Computed values

ScIrGa2 (space group Cmcm) | PBEsol | unit-cell volume (16 atoms): 262.8 Å³
monoclinic Tl4InBr3I2 (space group C2/m) | PBEsol | volume of the conventional unit cell (Z = 2): 745.2 Å³
Hf2Sn2S5Se3 (space group P3m1) | HSE06+D3 | unit-cell volume (12 atoms): 290.0 Å³
rhombohedral lead bromide (PbBr2) (space group R-3m) | LDA | cell volume (hexagonal axes): 294.1 Å³ | number of atoms in the cell: 9
rhombohedral HAsTe3 (space group R-3) | LDA | volume of the conventional unit cell (hexagonal axes, Z = 6): 690.7 Å³
AgAuS (space group Fddd) | r2SCAN+rVV10 | unit cell volume (Z = 16): 982.1 Å³ | volume per atom: 20.46 Å³
In6BP4As3 (space group R3m) | HSE06 | unit cell volume (hexagonal axes, Z = 3): 1042 Å³
NaBaAgC4 (space group R3m) | r2SCAN | unit cell volume (hexagonal axes, Z = 3): 570.1 Å³